DFT results

Sr(AsF6)(BF4) [Pnma] by r2SCAN meta-GGA -> calculated energy gap 6.42 eV